First-principles data

Compound & Space group & Functional & E_form [eV atom⁻¹] \\
\hline
LuRhIn & #62 & DFT (r2SCAN) & -0.81 \\
SrCrU2N5 & Immm & DFT (r2SCAN) & -1.40 \\